HSEsol gives MgBe2S3 [Cmc21] a total magnetic moment per atom of 0.0 μB per atom.
HSE06 + SOC gives valence-band holes in La₄Zr₃O₁₂ [No. 2] a thermopower at 900 K for a doping level of 1e+18 cm⁻³ of 846 uV/K, a thermopower at 900 K for a doping level of 1e+19 cm⁻³ of 647 uV/K, a thermopower at 900 K for a doping level of 1e+20 cm⁻³ of 449 uV/K and a thermopower at 900 K for a doping level of 1e+21 cm⁻³ of 252 uV/K.
r2SCAN+U predicts that pyroxene CaMnGe₂O₆ has a D_calc of 4.50 g/cc and an E_compound − E_competing phases of -12 meV per atom.
r2SCAN meta-GGA gives Hf₃Co₅B₂ [No. 127] a Vzz(B) of -0.28 ×10²¹ V/m², a quadrupole asymmetry parameter for boron of 0.37, a B quadrupolar coupling magnitude of 0.270 MHz and a highest-frequency B NQR line of 0.138 MHz.